First-principles data

When HfZrSi2O8 (P2) is calculated with PBE, the unit cell volume (12 atoms) is 137.1 Å³. We ran PBEsol on InGa$_2$Al$_3$P$_6$ (P-4m2) and found that its unit cell volume is 253.1 Å³, its number of formula units Z is 1 and its volume per atom is 21.10 Å³. When Gd$_2$ScAlO$_6$ (P4/mmm) is calculated with PBE, the unit cell volume is 118.0 Å³ and the number of formula units Z is 1. We ran PBEsol on MgZnHf$_2$O$_6$ (R3) and found that its unit cell volume (hexagonal axes) is 343.2 Å³, its number of atoms in the cell is 30 and its volume per atom is 11.44 Å³. When FeZnPb$_2$O$_6$ (R3) is calculated with PBEsol, the unit cell volume (hexagonal axes, Z = 3) is 371.8 Å³. When AlB2-type yttrium diboride is calculated with r2SCAN+D3, the unit cell volume (Z = 1) is 36.00 Å³ and the volume per atom is 12.00 Å³. We ran SevenNet-0 (machine-learned potential) on MnFePt (P3m1) (remark: not the ground state) and found that its unit cell volume is 37.91 Å³ and its number of formula units Z is 1. When TaWN (P4/nmm) is calculated with r²SCAN, the unit cell volume (6 atoms) is 74.52 Å³. When Mg2Cd3SSe4 (R3m) is calculated with r²SCAN, the unit cell volume (hexagonal axes, 30 atoms) is 812.2 Å³. We ran r²SCAN on YHSe (P6$_3$/mmc) and found that its unit cell volume (Z = 2) is 100.4 Å³ and its volume per atom is 16.74 Å³. When YRu$_2$Si$_2$ (I4/mmm) is calculated with PBEsol, the unit cell volume is 162.6 Å³ and the number of formula units Z is 2. When Sr$_2$NiRhO$_6$ (Fm-3m) is calculated with r2SCAN+U, the unit cell volume is 480.8 Å³, the number of formula units Z is 4 and the volume per atom is 12.02 Å³. We ran r2SCAN+SOC on Zn$_2$In$_3$ (P4/mbm) and found that its unit cell volume (Z = 2) is 217.8 Å³. We ran r²SCAN on Sc$_2$FeC$_2$ (C2/m) and found that its unit cell volume is 267.6 Å³ and its number of atoms in the cell is 20. We ran r²SCAN on Tb$_3$Pt$_2$Ga$_9$ (Immm) and found that its unit cell volume is 511.8 Å³ and its number of formula units Z is 2. We ran r²SCAN on Tb2ErNi2 (C2/m) and found that its unit cell volume (20 atoms) is 442.6 Å³.